DFT results

## Al₂Ga₂Sc₃N₇ (R3m, No. 160)
DFT (PBEsol) results
unit cell volume (hexagonal axes): 413.5 Å³
number of atoms in the cell: 42
volume per atom: 9.844 Å³

## ordered Ga₀.₇₅Al₀.₂₅P (I4̄2m, No. 121)
DFT (PBE) results
unit cell volume (32 atoms): 679.7 Å³

## FeAgK₂F₆ (Fm3̄m, No. 225)
r2SCAN+U results
unit cell volume: 630.8 Å³
number of atoms in the cell: 40

## Ir₂BaP₂ (I4/mmm, No. 139)
optB86b-vdW results
unit cell volume (Z = 2): 197.3 Å³

## NbMoCu6 (P-6m2)
DFT (PBEsol) results
unit cell volume: 102.3 Å³
number of formula units Z: 1

## Rh₄Nb₄As₃P (Pm, No. 6)
r2SCAN meta-GGA results
unit cell volume: 181.5 Å³
number of formula units Z: 1

## Sr₅OSe₄ (I4/mmm, No. 139)
MACE-MPA-0 (machine-learned potential) results
unit cell volume: 579.6 Å³
number of atoms in the cell: 20

## Ga₅In₂P₆Sb (R3m, No. 160)
r2SCANh results
unit cell volume (hexagonal axes, Z = 3): 958.3 Å³

## CrTa₂Ti₂ (P1̄, No. 2)
MACE-MPA-0 (machine-learned potential) results
unit cell volume: 81.44 Å³
number of atoms in the cell: 5

## LaBiF6 (Amm2)
r2SCAN+rVV10 results
unit cell volume (16 atoms): 217.3 Å³

## Ag₃Si (Pmm2, No. 25)
HISS results
unit cell volume (4 atoms): 67.75 Å³
volume per atom: 16.94 Å³

## D022 Al₃Hf (I4/mmm, No. 139)
vdW-DF-cx results
unit cell volume (8 atoms): 137.3 Å³

## RuScFeO₅ (Cmc2₁, No. 36)
r2SCAN+U results
unit cell volume: 389.4 Å³
number of atoms in the cell: 32
volume per atom: 12.17 Å³

## ZnCdCl₄ (C2/m, No. 12)
PBE+D3(BJ) results
unit cell volume: 277.2 Å³
number of formula units Z: 2

## LaFe₃B₄O₁₂ (R32, No. 155)
r2SCAN+U results
unit cell volume (hexagonal axes): 618.6 Å³
number of atoms in the cell: 60

## Zr₂Hf₂CN₃ (P3m1, No. 156)
DFT (PBEsol) results
unit cell volume (8 atoms): 94.69 Å³

## Mg2HgZn2Se5 (C2)
r2SCAN+rVV10 results
unit cell volume (20 atoms): 500.8 Å³

## ThNF (R3̄m, No. 166)
r2SCAN meta-GGA results
unit cell volume (hexagonal axes): 282.7 Å³
number of atoms in the cell: 18

## Na₂CsH₂F (Immm, No. 71)
DFT (PBEsol) results
unit cell volume (Z = 2): 219.8 Å³

## LiO₂ (Pbca, No. 61)
r2SCAN meta-GGA results
unit cell volume (Z = 8): 224.3 Å³

## Al₃MnTi₂ (P6₃/mmc, No. 194)
r2SCAN meta-GGA results
unit cell volume: 187.1 Å³
number of atoms in the cell: 12

## GaLuTe₃ (Cmc2₁, No. 36)
r2SCAN+rVV10 results
unit cell volume (Z = 4): 657.3 Å³

## Na₂FeCO₇P (P2₁/m, No. 11)
r2SCAN+U results
unit cell volume: 300.5 Å³
number of formula units Z: 2

## La2BeSiO6 (Fm-3m)
r2SCAN meta-GGA results
unit cell volume: 407.2 Å³
number of formula units Z: 4

## ZrSiO₄ (P6̄m2, No. 187)
DFT (PBEsol) results
unit cell volume: 280.4 Å³
number of atoms in the cell: 12

## rhombohedral Sb₂Te₃ (R3̄m, No. 166)
r2SCAN+D4 results
unit cell volume (hexagonal axes): 496.6 Å³
number of formula units Z: 3
volume per atom: 33.11 Å³

## Au
MACE-MPA-0 (machine-learned potential) results
unit cell volume: 72.33 Å³
number of atoms in the cell: 4
volume per atom: 18.08 Å³

## Sn6SiO8 (P63mc)
r2SCAN meta-GGA results
unit cell volume (30 atoms): 549.9 Å³

## AuZnIn2 (P63/mmc)
r2SCAN+SOC results
unit cell volume (8 atoms): 177.8 Å³

## orthorhombic tridymite (SiO₂) (C222₁, No. 20)
BKS (force field) results
unit cell volume: 355.5 Å³
number of formula units Z: 8

## PdAg₂O₂ (Immm, No. 71)
MACE-MPA-0 (machine-learned potential) results
remark: doubtful: it relaxed to a cell whose proportions differ from the given one's by over 8%
unit cell volume: 144.0 Å³
number of formula units Z: 2

## S (P3221)
DFT (PBEsol) results
unit cell volume: 74.49 Å³
number of atoms in the cell: 3
volume per atom: 24.83 Å³